Computed values

Task: estimate the r²SCAN with HSE06 band edges result for a Cu interstitial defect (Cuᵢ) in Y₂(CN₂)₃ [R-3c] (in the growth that favours it most) (remark: further charges may be stable).
Answer: formation energy with Fermi level at valence band top (charge +2) -1.29 eV, formation energy with Fermi level at valence band top (charge +1) -0.99 eV, formation energy with Fermi level at valence band top (charge 0) 3.09 eV and formation energy with Fermi level at valence band top (charge -1) 6.52 eV

Task: estimate the r²SCAN+rVV10 with HSE06 band edges result for a Tm-on-W substitution (Tm(W)) in 2H-WS₂ (in the growth that favours it most) (remark: further charges may be stable).
Answer: formation energy with Fermi level at valence band top (charge +1) 4.22 eV, formation energy with Fermi level at valence band top (charge 0) 3.88 eV and formation energy with Fermi level at valence band top (charge -1) 4.10 eV

Task: estimate the r²SCAN with HSE06 band edges result for interstitial H in Al2MoO6 [P42/mnm] (in the growth that favours it most) (remark: further charges may be stable).
Answer: formation energy with Fermi level at valence band top (charge +1) -1.79 eV and formation energy with Fermi level at valence band top (charge 0) -0.04 eV

Q: What does r²SCAN+rVV10 with HSE06 band edges give for a Te-on-Sb antisite defect (Te(Sb)) in BiSb₇Te₁₂ [C2/m] (site 4i at 0.39 0 0.19, in the growth that favours it most) (remark: further charges may be stable)?
A: The formation energy with Fermi level at valence band top (charge +1) is 0.43 eV, the formation energy with Fermi level at valence band top (charge 0) is 0.71 eV and the formation energy with Fermi level at valence band top (charge -1) is 0.98 eV.

Q: What does r²SCAN+rVV10 with HSE06 band edges give for a N-on-Se substitution (N(Se)) in Ba₂OSe [Pmn2₁] (in the growth that favours it most)?
A: The formation energy with Fermi level at valence band top (charge +1) is 0.48 eV, the formation energy with Fermi level at valence band top (charge 0) is 1.08 eV and the formation energy with Fermi level at valence band top (charge -1) is 2.60 eV.

Task: estimate the r²SCAN with HSE06 band edges result for a H interstitial defect (Hᵢ) in ordered Ga₀.₂₅Al₀.₇₅N [Pmn2₁] (in the growth that favours it most).
Answer: formation energy with Fermi level at valence band top (charge +1) -0.12 eV, formation energy with Fermi level at valence band top (charge 0) 3.67 eV and formation energy with Fermi level at valence band top (charge -1) 6.15 eV

Q: What does r²SCAN with HSE06 band edges give for a F-on-O substitution (F(O)) in Hf₃GeO₈ [I-42m] (site 8i at 0.2 0.2 0.16, in the growth that favours it most) (remark: further charges may be stable)?
A: The formation energy with Fermi level at valence band top (charge +1) is -2.89 eV.

Task: estimate the r²SCAN+rVV10 with HSE06 band edges result for Zn vacancy in Cd3ZnTe4 [I-42m] (in the growth that favours it most).
Answer: formation energy with Fermi level at valence band top (charge -2) 2.59 eV

Q: What does r²SCAN+rVV10 with HSE06 band edges give for a Cu-on-Ag antisite defect (Cu(Ag)) in AgCu₂TaSe₄ [P-42m] (in the growth that favours it most)?
A: The formation energy with Fermi level at valence band top (charge 0) is 0.12 eV.

Task: estimate the r²SCAN with HSE06 band edges result for a Be self-interstitial (Beᵢ) in Cd₃BeS₄ [I-42m] (in the growth that favours it most) (remark: further charges may be stable).
Answer: formation energy with Fermi level at valence band top (charge +2) -1.75 eV, formation energy with Fermi level at valence band top (charge +1) 0.82 eV and formation energy with Fermi level at valence band top (charge 0) 3.49 eV

Task: estimate the r²SCAN with HSE06 band edges result for a N-on-O substitution (N(O)) in Y₂WO₆ [P2₁2₁2₁] (site 4a at 0.18 0.64 0.82, in the growth that favours it most) (remark: further charges may be stable).
Answer: formation energy with Fermi level at valence band top (charge +3) -2.48 eV, formation energy with Fermi level at valence band top (charge +2) -1.24 eV, formation energy with Fermi level at valence band top (charge +1) 0.49 eV, formation energy with Fermi level at valence band top (charge 0) 2.42 eV and formation energy with Fermi level at valence band top (charge -1) 4.57 eV

Task: estimate the r²SCAN with HSE06 band edges result for C on N's site in SrCaNF [R3m] (in the growth that favours it most) (remark: further charges may be stable).
Answer: formation energy with Fermi level at valence band top (charge +1) 1.82 eV, formation energy with Fermi level at valence band top (charge 0) 3.06 eV and formation energy with Fermi level at valence band top (charge -1) 5.07 eV